DFT results

crystal; space group; method; phonon-limited electrical resistivity at 77 K from the Ziman formula [μΩ·cm]
rhombohedral In3Te2; R-3m; the Boltzmann equation for a metal (r2SCAN, scaled by Ziman's formula, with PBEsol's spin-orbit correction); 7.39